[MACE-MPA-0 (machine-learned potential)] Ga4S3Se2Te (space group P1): unit cell volume = 258.5 Å³, number of atoms in the cell = 10